First-principles data

Formula; Space group; Method; CIELAB lightness L*; CIELAB red-green coordinate a*; b*; Chroma (C*ab)
TaPdAu₄; No. 12; r2SCAN; 76; 3; -4; 5
MgZr₂As₂; No. 127; r2SCAN; 73; 2; -3; 3